Calculated properties

r²SCAN predicts that tetragonal Hg2La3 (space group I4/mmm) has an electrons outside the atoms per formula unit of 0.02. r2SCAN+rVV10 predicts that Sr5As3 (space group P63/mcm) has an electrons outside the atoms per formula unit of 0.38. r²SCAN predicts that Sc5Ga2Sb (space group I4/mcm) has an electrons outside the atoms per formula unit of 0.24. r²SCAN gives cubic AuSr2Ba6 (space group Fm-3m) an electrons outside the atoms per formula unit of 0.14. r²SCAN gives tetragonal Y5Si2Bi (space group I4/mcm) an electrons outside the atoms per formula unit of 0.27. r²SCAN gives cubic NiMgSc4 (space group F-43m) an electrons outside the atoms per formula unit of 0.56. r²SCAN predicts that orthorhombic In3Y2La3 (space group Immm) has an electrons outside the atoms per formula unit of 0.26.